Calculated properties

Sn2AuRh (P-3m1, no. 164) / r2SCAN / modulus of rigidity (G) 38.7 GPa / elastic modulus 105 GPa / lateral contraction ratio ν 0.35 / ρ_calc 10.8 g cm⁻³ / bulk modulus −V(∂P/∂V) 118 GPa / universal anisotropy index (5G_V/GR + KV/KR − 6) 1.5
WB3 (tungsten triboride) (P63/mmc, no. 194) / r2SCAN / modulus of rigidity (G) 252 GPa / elastic modulus 589 GPa
V2Nb3B6 (Cmmm, no. 65) / r2SCAN / modulus of rigidity (G) 220 GPa / elastic modulus 523 GPa / lateral contraction ratio ν 0.19 / ρ_calc 6.73 g cm⁻³ / bulk modulus −V(∂P/∂V) 281 GPa / universal anisotropy index (5G_V/GR + KV/KR − 6) 0.10
Nd5Cu5O13 (P2/m) / r2SCAN / modulus of rigidity (G) 70.0 GPa / elastic modulus 184 GPa / lateral contraction ratio ν 0.31 / ρ_calc 7.69 g cm⁻³ / bulk modulus −V(∂P/∂V) 162 GPa / universal anisotropy index (5G_V/GR + KV/KR − 6) 0.41